formula	space group	functional	result
Al3PSb2	I-4m2	DFT-PBE	conventional cell volume 321.6 Å³; number of atoms in the cell 12; volume per atom 26.80 Å³
Rb$_{3}$ScSb$_{2}$	Ibam	r2SCAN+rVV10	unit-cell volume (24 atoms) 1026 Å³